* Sn2Pb4S4TeSe [#5]: PET-OMat-S (machine-learned potential) formation energy from the elements -0.46 eV atom⁻¹
* ScTeI [#59]: r2SCAN+D4 formation energy from the elements -1.44 eV atom⁻¹